DFT results

Q: What does r²SCAN+rVV10 give for the (010) surface of BaCu2SnSe4 (Ama2) (ending in Se over Sn, from the bulk band edges)?
A: The surface electron affinity (EA) is 4.52 eV.

Task: estimate the r²SCAN+rVV10 result for a (210) slab of cubic ordered In<sub>0.25</sub>Al<sub>0.75</sub>Sb (P-43m) (terminated by Sb over 2 Al, from the bulk band edges).
Answer: surface electron affinity (EA) 3.62 eV

Task: estimate the r²SCAN+rVV10 result for the (100) surface of C11H10Cl2CuIN2S2 (P-1) (ending in Cl over H, from the bulk band edges).
Answer: surface electron affinity (EA) 3.03 eV

Task: estimate the r2SCAN meta-GGA result for a (0001) slab of trigonal K<sub>3</sub>HoV<sub>2</sub>O<sub>8</sub> (P-3m1) (terminated by half a layer of K over O, from the bulk band edges) (remark: 4f levels left out).
Answer: surface electron affinity (EA) 2.60 eV

Task: estimate the r2SCAN meta-GGA result for a (10-10) slab of trigonal Sr<sub>3</sub>Al<sub>3</sub>NbSi<sub>2</sub>O<sub>14</sub> (P321) (terminated by O over Sr, from the bulk band edges).
Answer: surface electron affinity (EA) 2.56 eV

Q: What does r2SCAN meta-GGA give for a (010) slab of orthorhombic Ba<sub>5</sub>Nb<sub>2</sub>O<sub>10</sub> (Cmc2<sub>1</sub>) (terminated by half a layer of Ba over half a layer of Ba and O, from the bulk band edges)?
A: The surface electron affinity (EA) is 0.95 eV.

Q: What does r2SCAN meta-GGA give for a (0001) slab of rhombohedral AgCu<sub>3</sub>O<sub>2</sub> (R-3m) (terminated by O over AgCu<sub>3</sub>, from the bulk band edges)?
A: The surface electron affinity (EA) is 4.21 eV.

Task: estimate the r2SCAN meta-GGA result for a (10-1) slab of triclinic CaCO<sub>3</sub> (calcium carbonate) (P-1) (terminated by 2 O over C, from the bulk band edges).
Answer: surface electron affinity (EA) 1.21 eV

Q: What does DFT-LDA give for a (001) slab of scheelite-type potassium pertechnetate (I4<sub>1</sub>/a) (slab thickness = 9.4 Å)?
A: The surface electron affinity (EA) is 4.30 eV.

Task: estimate the HSE06 hybrid DFT result for a (100) slab of tetragonal Cs<sub>2</sub>AgAuCl<sub>2</sub>Br<sub>4</sub> (I4/mmm) (slab thickness = 11.3 Å).
Answer: surface electron affinity (EA) 4.93 eV

Q: What does r2SCAN meta-GGA give for a (10-1) slab of monoclinic YSc<sub>5</sub>N<sub>6</sub> (C2/m) (terminated by YSc<sub>5</sub>N<sub>6</sub> over YSc<sub>5</sub>N<sub>6</sub>, from the bulk band edges)?
A: The surface electron affinity (EA) is 3.25 eV.

Task: estimate the r²SCAN+U result for a (100) slab of monoclinic Cr<sub>2</sub>Te<sub>4</sub>O<sub>11</sub> (P2<sub>1</sub>/c) (terminated by O over Te, O and O, from the bulk band edges).
Answer: surface electron affinity (EA) 4.03 eV